Mg4Nb2O9 (P-3c1); r2SCAN meta-GGA; fixed-lattice el-ph contribution to dE_g/dT at 300 K: -0.72 meV/K; electron-phonon zero-point renormalization of the band gap (fixed lattice): -660 meV; electron-phonon renormalization of the band gap at 300 K (fixed lattice): -755 meV
ZrSe3 (P21/m); r2SCAN meta-GGA; fixed-lattice el-ph contribution to dE_g/dT at 300 K: -0.28 meV/K; electron-phonon zero-point renormalization of the band gap (fixed lattice): -72 meV; electron-phonon renormalization of the band gap at 300 K (fixed lattice): -120 meV
karrooite (MgTi2O5) (Cmcm); r2SCAN meta-GGA; temperature coefficient of the band gap at 300 K: -0.40 meV/K; zero-point renormalization of the band gap: -545 meV; total bandgap shift (zero-point + thermal) at 300 K: -592 meV; ΔE_g (0 K → 300 K): -47 meV; isotropic average of the electronic dielectric tensor: 4.70
germanium ditelluride (I-42d, no. 122); r2SCAN meta-GGA; fixed-lattice el-ph contribution to dE_g/dT at 300 K: -0.28 meV/K; electron-phonon zero-point renormalization of the band gap (fixed lattice): -38 meV; electron-phonon renormalization of the band gap at 300 K (fixed lattice): -104 meV
magnesium aluminate spinel (Fd-3m, no. 227); r2SCAN meta-GGA; fixed-lattice el-ph contribution to dE_g/dT at 300 K: -0.53 meV/K; electron-phonon zero-point renormalization of the band gap (fixed lattice): -702 meV; electron-phonon renormalization of the band gap at 300 K (fixed lattice): -772 meV
cubic magnesium peroxide; r2SCAN meta-GGA (remark: The zero-point shift is larger than 1.5 eV, far beyond any that we have tested, so it's doubtful); temperature coefficient of the band gap at 300 K: -1.27 meV/K; zero-point renormalization of the band gap: -1967 meV; total bandgap shift (zero-point + thermal) at 300 K: -2110 meV; ΔE_g (0 K → 300 K): -143 meV; isotropic average of the electronic dielectric tensor: 2.80